DFT results

Li2ReO3 [R-3c]; r2SCAN; field gradient Vzz (Li) 0.059 ×10²¹ V/m²; field gradient's asymmetry (Li) 0.00; quadrupole coupling size (Li) 0.057 MHz; highest NQR line (Li) 0.029 MHz; field gradient Vzz (Re) -7.53 ×10²¹ V/m²; field gradient's asymmetry (Re) 0.00
Rb3Ca2Br7 [I4/mmm]; r2SCAN with spin–orbit coupling; r2SCAN gap with the coupling 4.81 eV
amorphous As7Se65Te28; r2SCAN+rVV10; density 4.829 g/cm³; mean coordination 2.150; mean bond length 2.521 Å
Na2Am(CO3)(PO4) [P21/m]; r2SCAN shifted to the HSE06 gap; refractive index at 589 nm (along b) 1.56; refractive index at 589 nm (at 17° from a) 1.63; refractive index at 589 nm (at 17° from c) 1.67
Sr2CuWO6 [C2/m]; r2SCAN; electron density of states mass 8.3 m_e; effective density of conduction states at 300 K 6e+20 per cm³; distance to the next conduction band of its spin 1.40 eV; hole mass 2.2 m_e; hole density of states mass 4.8 m_e; effective density of valence states at 300 K 2.7e+20 per cm³
AgP3S6 [P2/c]; r2SCAN with spin–orbit coupling; undoped Seebeck coefficient (second, 900 K) -259 μV/K; undoped Seebeck coefficient (third, 900 K) -403 μV/K
IrZn4Ga [C2/c]; r2SCAN; wavelength (dip in reflectance) 450 nm; reflectance (dip in reflectance) 52 %
NaCa6TiSi4O16(O2) [P-1]; r2SCAN; formation energy -3.05 eV/atom
half-Heusler TaCoSn; r2SCAN; powder d 56.6 pm/V; largest d with pump and harmonic polarised alike 77.3 pm/V; refractive index 4.402; Miller ratio 0.009 pm/V
K2Si2O5 [Cc], F on O's site, site 4a at 0.4 0.08 0.22, in the growth that favours it most; r2SCAN with HSE06 band edges; formation energy with Fermi level at valence band top (charge +1) -3.17 eV; formation energy with Fermi level at valence band top (charge -1) 6.52 eV
BaGd2ZnO5 [Pnma], at a temperature of 600 K; r2SCAN; frequency below which heat is carried (50%) 48 cm-1; frequency below which heat is carried (90%) 202 cm-1
MnAu5Al [P4/mmm], neutral Au antisite on the Mn site (AuMn), calculated in a cell of 28 atoms; AM05; density of states within about 0.4 eV of the Fermi level 0.348 states/eV per atom; spin polarisation near the Fermi level -6.35 %; net spin moment of the cell 4.438 μB; largest spin moment on one atom 4.320 μB
CsKCu2Cd2S4 [Cmm2]; r2SCAN; formation energy -0.87 eV/atom
Pb2Si3C3 [Pm]; MS-B86bl; formation energy 0.37 eV/atom
Ca3Cu2Sn2P4 [P-3m1]; HSE06; calculated least direct gap 0.94 eV; calculated band gap with spin-orbit coupling 0.23 eV; calculated least direct gap with spin-orbit coupling 0.92 eV
Sr6Sc2Al4O15 [C2], at a temperature of 300 K; r2SCAN; frequency below which heat is carried (50%) 48 cm-1; frequency below which heat is carried (90%) 313 cm-1